Computed values

We ran r²SCAN+rVV10 on CrGa₂S₄ [P-3m1] (-0.75% biaxial strain in the (0001) plane) and found that its volume per atom is 20.0 Å³ per atom. When the Zr–S complex (Zr_Al–S_N) in aluminum nitride (AlN) is calculated with r2SCAN meta-GGA, the E_bind for (S_N–Zr_Al)²⁺ formed from S_N⁺ + Zr_Al⁺ (energy released on pairing) is -0.76 eV, the E_bind for (S_N–Zr_Al)⁺ formed from S_N⁺ + Zr_Al⁰ (energy released on pairing) is 0.38 eV, the E_bind for (S_N–Zr_Al)⁰ formed from S_N⁺ + Zr_Al⁻ (energy released on pairing) is 1.23 eV and the E_bind for (S_N–Zr_Al)⁻ formed from S_N⁰ + Zr_Al⁻ (energy released on pairing) is 0.94 eV. When chalcopyrite silver gallium sulfide is calculated with r2SCAN meta-GGA, the εs is 9.0. Experiment gives it a static permittivity of 8.37 (chalcopyrite). We ran r²SCAN+rVV10 shifted to the HSE06 gap on InGaS₃ [C2/m] and found that its calculated energy difference ΔE (absorption onset minus band gap) is 0.20 eV, its lowest photon energy with direct absorption coefficient α_dir ≥ 10 μm⁻¹ is 3.05 eV, its direct optical absorption coefficient α at λ = 589 nm is 0.00 per μm and its ideal solar cell efficiency η (thickness L = 0.5 μm, direct absorption) is 12.5 %. When Ni₂Rh₂Zn [C2/m] is calculated with r2SCAN meta-GGA, the NN Ni–Ni separation is 2.56 angstrom, the nearest-neighbour bond length d(Ni–Rh) is 2.57 angstrom and the nearest-neighbour bond length d(Rh–Zn) is 2.59 angstrom. When YRhPt₂Si₂ [P-3m1] is calculated with r2SCAN meta-GGA, the reflectance at 450 nm is 45 %, the reflectance at 550 nm is 55 %, the reflectance at 633 nm is 60 % and the reflectance at 650 nm is 61 %. When Zn-Sn-In-O glass (cation ratio Zn:Sn:In = 38:33:29) is calculated with r²SCAN+rVV10 (remark: a learned potential made the glass), the high-frequency relative permittivity (ε∞) is 4.38 and the static relative permittivity is 16.6. We ran r2SCAN meta-GGA on Sc₄CSe [C2/c] and found that its Sc 3d PDOS at EF (states/eV/Sc atom) is 1.00, its C 2p PDOS at EF (states/eV/C atom) is 0.090 and its Se 4p PDOS at EF (states/eV/Se atom) is 0.033. When SrSn₂Bi₂ [R-3m] is calculated with r2SCAN meta-GGA, the total magnetic moment per atom is 0.00 μB per atom. We ran r²SCAN+U on Cs₂Li₂PuO₄ [C2/m] and found that its ΔEf is -2.35 eV/atom. When the Sc(10-10)/monolayer MoSi₂N₄ junction is calculated with r²SCAN+rVV10, the unrelaxed separation energy per unit area is 0.491 J/m², the vertical distance between the monolayer and the surface is 2.54 angstrom, the WF of the contact is 3.676 eV and the E_vac(with sheet) − E_vac(without sheet) is -0.318 eV. When In₃Ga₃Sn [P6₃/m] is calculated with r2SCAN meta-GGA, the lightness (L*) is 97, the CIELAB a* (+ red, − green) is 0.00, the colour coordinate b* is 0.00 and the CIELAB chroma C* is 0.00. When substitutional S on the O site (S_O) in β-tellurium trioxide is calculated with r²SCAN with HSE06 band edges (remark: further charges may be stable), the number of unpaired electrons (q = +4) is 0.00, the number of unpaired electrons (q = +3) is 1, the number of unpaired electrons (q = +2) is 0.00 and the number of unpaired electrons (q = 0) is 0.00. When SrZrGeO₅ [C2/c] is calculated with r2SCAN meta-GGA, the nearest-neighbour bond length d(Ge–O) is 1.76 angstrom, the nearest-neighbour bond length d(Zr–O) is 2.01 angstrom and the nearest-neighbour bond length d(Sr–O) is 2.39 angstrom. When CoCu₅Ni₂ [I4/mmm] is calculated with LDA (VWN), the total magnetic moment per atom is 0.19 μB per atom. When MgSc2ZrO [P4/mmm] is calculated with GGA-PBEsol, the electrical resistivity at 300 K is 25.5 μΩ·cm. We ran r²SCAN+U on FeAl(BO₃)₂ [R-3] and found that its mean phonon frequency ⟨ω⟩ for Fe atoms is 245 cm^-1, its mean phonon frequency ⟨ω⟩ for Al atoms is 401 cm^-1, its mean phonon frequency ⟨ω⟩ for B atoms is 904 cm^-1 and its mean phonon frequency ⟨ω⟩ for O atoms is 554 cm^-1. When Tl2CaTe2 [R-3m] (temperature: 300, mass of: Ca, mass: 173.0) is calculated with Boltzmann equation in PET-MAD, on a structure that the potential relaxed and DFT didn't, with Ca's mass set to 173, the average lattice thermal conductivity at room temperature from the Boltzmann transport equation (machine-learned potential, mass of one element changed) is 1.00 W/(m K), the phonon thermal conductivity κph in the best heat-conducting direction at room temperature with the mass of one atomic species altered (Boltzmann transport, machine learning interatomic potential) is 1.18 W/(m K), the lattice thermal conductivity along the least conductive direction at room temperature (BTE, machine-learned potential, atomic mass of one element changed) is 0.63 W/(m K), the lattice thermal conductivity anisotropy ratio κ_max/κ_min at room temperature (BTE, machine-learned potential, one element's mass changed) is 1.88, the MLIP-BTE mean phonon thermal conductivity κph at room temperature with no isotopic disorder and the atomic mass of one element replaced is 1.00 W/(m K) and the MLIP-BTE average phonon linewidth normalized by frequency at room temperature with mass substitution on one element is 2.70 %. We ran HSE06 hybrid DFT on RuRhNi₂(100) surface [I-4m2] (3.6 Å film) and found that its calculated band gap Eg is 0.00 eV. When holes in CaAlF5 [P21/c] is calculated with HSE06 + SOC (remark: The holes are so heavy that they may hop rather than move in bands, which the calculation assumes), the Seebeck coefficient α for a doping density of 1e+18/cm³ at 900 K is 860 μV/K, the Seebeck coefficient α for a doping density of 1e+19/cm³ at 900 K is 662 μV/K, the Seebeck coefficient α for a doping density of 1e+20/cm³ at 900 K is 464 μV/K and the Seebeck coefficient α for a doping density of 1e+21/cm³ at 900 K is 263 μV/K. When Na₂FeN₂ [Ibam] is calculated with r2SCAN meta-GGA, the ΔEf is -0.17 eV/atom. When Rb₂Cu₂Si₈O₁₉ [P2₁/m] is calculated with r²SCAN+U, the Rb 4p orbital occupancy per atom is 6.0, the occupied Rb 4p band center relative to the valence band maximum is -8.76 eV, the Cu 3d orbital occupancy per atom is 9.2, the occupied Cu 3d band center relative to the valence band maximum is -2.93 eV, the Si 3p orbital occupancy per atom is 0.9 and the occupied Si 3p band center relative to the valence band maximum is -5.27 eV. We ran OFR2 on Pd₃In [Pm-3m] (-1.5% biaxial strain in the (111) plane) and found that its calculated band gap Eg is 0.00 eV. When Mg₂Ag₂Zn₃ [C2/m] is calculated with r2SCAN meta-GGA, the unscreened free-electron (Drude) plasma energy is 7.31 eV, the lowest of the three principal unscreened plasma energies is 6.37 eV, the position of the lowest plasmon resonance is 10.60 eV, the plasmonic quality factor −ε1/ε2 at 633 nm is 0.96, the αs (opaque sample) is 21 % and the daylight transmittance of a 10 nm film is 23 %.